Computed values

formula	space group	functional	result
rock-salt MgSe	Fm-3m	LDA	volume of the conventional unit cell 157.3 Å³; number of formula units Z 4
rhombohedral boron suboxide	R-3m	LDA	unit cell volume (hexagonal axes) 297.9 Å³; number of formula units Z 6; volume per atom 7.094 Å³
trigonal RhCu2Al2	P3m1	LDA	unit-cell volume 69.44 Å³; number of formula units Z 1
Li4GeCO6	C2	PBEsol	unit cell volume 234.5 Å³; number of atoms in the cell 24
rutile hafnium oxide	P42/mnm	SCAN	volume of the unit cell (Z = 2) 73.65 Å³
orthorhombic TiNb2Ru3As3	Amm2	PBEsol	unit cell volume (Z = 2) 269.1 Å³; volume per atom 14.95 Å³
cubic Rb2LiTlCl6	Fm-3m	r2SCAN	unit cell volume 1089 Å³; number of atoms in the cell 40
orthorhombic MgCdZn2O4	Amm2	r2SCAN	cell volume V (16 atoms) 214.6 Å³; volume per atom 13.41 Å³
hexagonal scandium monosulfide	P63/mmc	r2SCAN	volume of the unit cell 71.48 Å³; number of formula units Z 2
hexagonal La6GaSn2	P-62m	r2SCAN	conventional cell volume 302.0 Å³; number of formula units Z 1
rhombohedral Hf3CN	R3m	PBEsol	cell volume V (hexagonal axes, 15 atoms) 210.6 Å³
CsCl-type TlY	Pm-3m	PET-OMAD-S (machine-learned potential)	unit cell volume 52.04 Å³; number of formula units Z 1
monoclinic CoCu	C2/m	MACE-MPA-0 (machine-learned potential)	unit cell volume (8 atoms) 91.64 Å³; volume per atom 11.45 Å³
tetragonal Sr2HfTiO6	P4/m	SevenNet-0 (machine-learned potential)	cell volume V 131.4 Å³; number of atoms in the cell 10
cubic yttrium dodecaboride	Fm-3m	r2SCAN	unit-cell volume 420.2 Å³; number of formula units Z 4; volume per atom 8.080 Å³
hexagonal Lu3Zr2Bi3	P63/mcm	PBE	unit cell volume (Z = 2) 412.5 Å³; volume per atom 25.78 Å³
tetragonal BaLa3Zn2	P4mm	r2SCAN	cell volume (6 atoms) 200.3 Å³; volume per atom 33.39 Å³
orthorhombic Nb2Ru	Fmmm	OFR2	unit cell volume (Z = 4) 195.3 Å³
tetragonal lanthanum antimonide	P4/mmm	r2SCAN	unit cell volume (2 atoms) 62.66 Å³
trigonal NiPtAs2	P-3m1	r2SCAN	volume of the conventional unit cell (Z = 1) 63.45 Å³; volume per atom 15.86 Å³
orthorhombic CaHg2F6	Immm	r2SCAN+rVV10	unit cell volume (18 atoms) 248.6 Å³
triclinic C3H3N7S3	P-1	rVV10	volume of the unit cell 429.9 Å³; number of atoms in the cell 32
tetragonal ordered CuGa0.2Al0.8	P4/mmm	PBEsol	unit cell volume (10 atoms) 131.0 Å³
CaZn2Sb2	Amm2	PBEsol	cell volume V 248.2 Å³; number of formula units Z 2
Sr4SbBr5	C2/m	HSE06	cell volume 788.8 Å³; number of atoms in the cell 20
triclinic HgAu2O(CO3)	P1	r2SCAN+rVV10	unit cell volume 125.9 Å³; number of formula units Z 1
monoclinic Ga4TiO8	C2/m	r2SCAN	volume of the unit cell 290.2 Å³; number of atoms in the cell 26
cubic LiV2O4	Fd-3m	r2SCAN+U	cell volume 559.4 Å³; number of formula units Z 8; volume per atom 9.990 Å³
orthorhombic Cd4S2SeTe	Pmmm	SevenNet-0 (machine-learned potential)	conventional cell volume 190.1 Å³; number of atoms in the cell 8
Ir3Ge4	R-3m	r2SCAN	unit cell volume (hexagonal axes, Z = 3) 350.5 Å³
HgBi2	P-3m1	PET-MAD-S 1.6 (machine-learned potential)	cell volume V (Z = 1) 100.2 Å³
Sb3Al3N2As4	P3m1	PBEsol	unit cell volume 267.8 Å³; number of atoms in the cell 12; volume per atom 22.31 Å³